DFT results

Formula, Symmetry, Method, Hull distance [meV per atom], Cohesive energy [eV/atom], Density of states at the Fermi level [per eV per atom], γ_band [mJ/(mol K²)], Mass per unit volume [g cm⁻³], ΔE_f with SOC [eV/atom]
Ca2NpPuP4, P2/m, r2SCAN, 9, 4.56, 0.36, 6.88, 5.93, -1.413